DFT results

PBEsol gives tetragonal GaAl2P2Sb (I-4m2) an elastic modulus C33 of 110.1 GPa, an elastic modulus C44 of 47.99 GPa, a ν (Hill average) of 0.270, a Vickers hardness H_V from an empirical formula of 5.928 GPa, a v_L (polycrystal) of 5.807 km/s and an aggregate shear-wave velocity V_S of 3.261 km/s.
SevenNet-l3i5 (machine-learned potential) predicts that orthorhombic FeCo3B2 (Fmm2) has an arithmetic mean of the Voigt and Reuss shear moduli of 101.7 GPa and a Hill Young's modulus E_H of 267.3 GPa.
PBE predicts that Al incorporated on the Si sublattice (site 1 of 2) in monoclinic ordered Sn0.5Ge1.5SiN4 (Pm) (1 of 4 replaced) (remark: doubtful: the moment doesn't fit the electron count, so bands are partly filled on this k-mesh) has a total magnetic moment per cell of 0.682 Bohr magnetons and a largest on-site spin moment of 0.167 Bohr magnetons.
isotropic Eliashberg theory in PBEsol predicts that tetragonal Ni5GaAs (P4/mmm) has a T_c (isotropic Migdal–Eliashberg) of 0.0 K.